First-principles data

ordered Hf₀.₈Zr₀.₂S₀.₂Se₁.₈ (No. 8); r²SCAN+D3(BJ); conventional cell volume (30 atoms) 747.9 Å³
BaLuCuNiO₅ (No. 99); DFT (r2SCAN); conventional cell volume (9 atoms) 107.8 Å³; volume per atom 11.97 Å³
Zn2Ge2Bi3As (C2); HSEsol+SOC; unit cell volume 455.1 Å³; number of atoms in the cell 16
SrPbSSe (No. 160); DFT (LDA); unit cell volume (hexagonal axes, 12 atoms) 327.8 Å³
Sr4N2FBr (C2/m); DFT-PBEsol; volume of the unit cell (Z = 2) 338.0 Å³; volume per atom 21.12 Å³
BiSbSe₃ (No. 160); r²SCAN+rVV10; volume of the unit cell (hexagonal axes) 422.6 Å³; number of atoms in the cell 15
Hf-Co-Cu compound HfCo₂Cu (No. 123); BLYP; cell volume (4 atoms) 54.44 Å³
potassium strontium molybdenum oxide (K₂SrMo₂O₈) (No. 166); r²SCAN+rVV10; unit cell volume (hexagonal axes, 39 atoms) 627.5 Å³
Ni₄GeSi₃ (No. 146); DFT (LDA); volume of the unit cell (hexagonal axes) 270.3 Å³; number of formula units Z 3; volume per atom 11.26 Å³
TaCu (P21/m); hybrid DFT (HSE06); conventional cell volume (4 atoms) 60.06 Å³
gallium aluminum antimonide (Ga₂AlSb₃) (No. 156); PET-MAD-S 1.6 (machine-learned potential); conventional cell volume 174.7 Å³; number of atoms in the cell 6
lanthanum yttrium germanide (La₂YGe₂) (No. 12); DFT (r2SCAN); cell volume V (20 atoms) 567.8 Å³; volume per atom 28.39 Å³